Simulation summary

## rhombohedral ScInS$_{2}$ [R3m], hole-type charge carriers
HSE06 + SOC results
Seebeck coefficient at 600 K (doping 1e+18 per cm³): 471 μV/K
Seebeck coefficient at 600 K (doping 1e+19 per cm³): 276 μV/K
Seebeck coefficient at 600 K (doping 1e+20 per cm³): 108 μV/K

## orthorhombic Sr$_{2}$TaN$_{3}$ [Cmc2$_{1}$], n-type conduction
r2SCAN + SOC results
Seebeck coefficient at 600 K (doping 1e+18 per cm³): -513 μV/K
Seebeck coefficient at 600 K (doping 1e+19 per cm³): -318 μV/K
Seebeck coefficient at 600 K (doping 1e+20 per cm³): -148 μV/K
Seebeck coefficient at 600 K (doping 1e+21 per cm³): -89 μV/K

## trigonal AgNbTeO$_{6}$ [P-31c], n-type conduction
r2SCAN + SOC results
remark: The undoped crystal's own electrons and holes change the coefficient by 10 μV/K or more up to 10¹⁹ per cm³ at 900 K, and the second set's often at heavier doping and lower temperature too. Those values hang on the gap, and on giving electrons and holes the same relaxation time. r2SCAN usually makes a gap too narrow. HSE06 gives these bands a gap of 1.99 eV
Seebeck coefficient at 600 K (doping 1e+18 per cm³): -608 μV/K
Seebeck coefficient at 600 K (doping 1e+19 per cm³): -413 μV/K
Seebeck coefficient at 600 K (doping 1e+20 per cm³): -222 μV/K
Seebeck coefficient at 600 K (doping 1e+21 per cm³): -59 μV/K

## RbAuI3 [C2/m], electrons
r2SCAN + SOC results
remark: The undoped crystal's own electrons and holes change the coefficient by 10 μV/K or more up to 10¹⁸ per cm³ at 600 K and up to 10¹⁹ at 900 K, and the second set's often at heavier doping and lower temperature too. Those values hang on the gap, and on giving electrons and holes the same relaxation time. r2SCAN usually makes a gap too narrow. HSE06 gives these bands a gap of 0.79 eV
Seebeck coefficient at 600 K (doping 1e+18 per cm³): -391 μV/K
Seebeck coefficient at 600 K (doping 1e+19 per cm³): -328 μV/K
Seebeck coefficient at 600 K (doping 1e+20 per cm³): -139 μV/K
Seebeck coefficient at 600 K (doping 1e+21 per cm³): -40 μV/K

## natroxalate (Na$_{2}$C$_{2}$O$_{4}$), n-type conduction
r2SCAN + SOC results
Seebeck coefficient at 600 K (doping 1e+18 per cm³): -722 μV/K
Seebeck coefficient at 600 K (doping 1e+19 per cm³): -524 μV/K
Seebeck coefficient at 600 K (doping 1e+20 per cm³): -327 μV/K
Seebeck coefficient at 600 K (doping 1e+21 per cm³): -143 μV/K

## rhombohedral Bi$_{3}$InO$_{6}$ [R-3], hole-type charge carriers
r2SCAN + SOC results
Seebeck coefficient at 600 K (doping 1e+18 per cm³): 786 μV/K
Seebeck coefficient at 600 K (doping 1e+19 per cm³): 588 μV/K
Seebeck coefficient at 600 K (doping 1e+20 per cm³): 389 μV/K
Seebeck coefficient at 600 K (doping 1e+21 per cm³): 189 μV/K

## BaYAuSe3 [Cmcm], electrons
r2SCAN + SOC results
Seebeck coefficient at 600 K (doping 1e+18 per cm³): -606 μV/K
Seebeck coefficient at 600 K (doping 1e+19 per cm³): -409 μV/K
Seebeck coefficient at 600 K (doping 1e+20 per cm³): -219 μV/K
Seebeck coefficient at 600 K (doping 1e+21 per cm³): -70 μV/K

## triclinic Zr$_{2}$ON$_{2}$ [P1], hole-type charge carriers
r2SCAN + SOC results
Seebeck coefficient at 600 K (doping 1e+18 per cm³): 685 μV/K
Seebeck coefficient at 600 K (doping 1e+19 per cm³): 486 μV/K
Seebeck coefficient at 600 K (doping 1e+20 per cm³): 289 μV/K
Seebeck coefficient at 600 K (doping 1e+21 per cm³): 98 μV/K

## elpasolite Cs2NaScF6 [Fm-3m], holes
r2SCAN + SOC results
remark: The holes are so heavy that they may hop rather than move in bands, which the calculation assumes
Seebeck coefficient at 600 K (doping 1e+18 per cm³): 912 μV/K
Seebeck coefficient at 600 K (doping 1e+19 per cm³): 714 μV/K
Seebeck coefficient at 600 K (doping 1e+20 per cm³): 516 μV/K
Seebeck coefficient at 600 K (doping 1e+21 per cm³): 319 μV/K

## SnO [Cmce], holes
HSE06 + SOC results
Seebeck coefficient at 600 K (doping 1e+18 per cm³): 684 μV/K
Seebeck coefficient at 600 K (doping 1e+19 per cm³): 486 μV/K
Seebeck coefficient at 600 K (doping 1e+20 per cm³): 292 μV/K
Seebeck coefficient at 600 K (doping 1e+21 per cm³): 126 μV/K

## orthorhombic CaCuAsO$_{4}$ [Imma], hole-type charge carriers
r2SCAN + SOC results
Seebeck coefficient at 600 K (doping 1e+18 per cm³): 682 μV/K
Seebeck coefficient at 600 K (doping 1e+19 per cm³): 484 μV/K
Seebeck coefficient at 600 K (doping 1e+20 per cm³): 290 μV/K
Seebeck coefficient at 600 K (doping 1e+21 per cm³): 116 μV/K

## okayamalite (Ca$_{2}$SiB$_{2}$O$_{7}$), n-type conduction
HSE06 + SOC results
Seebeck coefficient at 600 K (doping 1e+18 per cm³): -511 μV/K
Seebeck coefficient at 600 K (doping 1e+19 per cm³): -315 μV/K
Seebeck coefficient at 600 K (doping 1e+20 per cm³): -138 μV/K
Seebeck coefficient at 600 K (doping 1e+21 per cm³): -40 μV/K

## tetragonal Ti$_{3}$Pd$_{4}$Sb$_{4}$ [I-42m], hole-type charge carriers
r2SCAN + SOC results
remark: The undoped crystal's own electrons and holes change the coefficient by 10 μV/K or more up to 10¹⁸ per cm³ at 600 K and up to 10¹⁹ at 900 K, and the second set's often at heavier doping and lower temperature too. Those values hang on the gap, and on giving electrons and holes the same relaxation time
Seebeck coefficient at 600 K (doping 1e+18 per cm³): 606 μV/K
Seebeck coefficient at 600 K (doping 1e+19 per cm³): 530 μV/K
Seebeck coefficient at 600 K (doping 1e+20 per cm³): 336 μV/K
Seebeck coefficient at 600 K (doping 1e+21 per cm³): 155 μV/K

## orthorhombic PbSnS$_{3}$ [Pnma], hole-type charge carriers
HSE06 + SOC results
Seebeck coefficient at 600 K (doping 1e+18 per cm³): 597 μV/K
Seebeck coefficient at 600 K (doping 1e+19 per cm³): 399 μV/K
Seebeck coefficient at 600 K (doping 1e+20 per cm³): 205 μV/K
Seebeck coefficient at 600 K (doping 1e+21 per cm³): 42 μV/K

## BaAgAs [P63/mmc], electrons
HSE06 + SOC results
Seebeck coefficient at 600 K (doping 1e+18 per cm³): -607 μV/K
Seebeck coefficient at 600 K (doping 1e+19 per cm³): -416 μV/K
Seebeck coefficient at 600 K (doping 1e+20 per cm³): -246 μV/K
Seebeck coefficient at 600 K (doping 1e+21 per cm³): -110 μV/K

## orthorhombic Tl$_{2}$AlF$_{5}$ [Cmcm], hole-type charge carriers
HSE06 + SOC results
Seebeck coefficient at 600 K (doping 1e+18 per cm³): 628 μV/K
Seebeck coefficient at 600 K (doping 1e+19 per cm³): 430 μV/K
Seebeck coefficient at 600 K (doping 1e+20 per cm³): 239 μV/K
Seebeck coefficient at 600 K (doping 1e+21 per cm³): 86 μV/K